compound & symmetry & functional & colour parameter L* & color coordinate a* & b* (CIELAB color) & C* (CIELAB color) \\
\hline
Ti2RuGe2 & P4/mbm & r²SCAN & 76 & -1 & 1 & 2 \\
SrCu2Al2 & I4/mmm & r²SCAN & 86 & -1 & 8 & 8 \\
titanium copper arsenide (TiCuAs$_2$) & P4/nmm, no. 129 & r²SCAN & 79 & 2 & 3 & 4 \\
hafnium cobalt boride (HfCo$_3$B$_2$) & P6/mmm, no. 191 & r²SCAN & 78 & 4 & 0.00 & 4 \\